Computed values

Crystal & Symmetry & Method & Result \\
\hline
In2Ag3Sn2 & C2/m & DFT-PBE & unit-cell volume (14 atoms) 320.9 Å³ \\
tetragonal rutile tin(IV) oxide & - & DFT-r2SCAN & unit cell volume 72.87 Å³; number of formula units Z 2 \\
LiNbBr$_{6}$ & No. 148 & r2SCAN+rVV10 & cell volume V (hexagonal axes) 655.4 Å³; number of formula units Z 3 \\
MoTlO$_{4}$ & No. 65 & DFT-r2SCAN & volume of the unit cell 154.5 Å³; number of atoms in the cell 12 \\